Simulation summary

triclinic As₆Cu₇O₂₄Pb₂ [P1̄]
functional: r²SCAN
magnetisation: 0.024 T